- C12H22BN (P21): r2SCAN+rVV10 elastic constant (C11) 21.3 GPa, elastic constant (C12) 8.6 GPa, elastic constant (C13) 8.0 GPa, elastic constant (C22) 17.7 GPa, elastic constant (C23) 4.8 GPa, elastic constant (C33) 23.3 GPa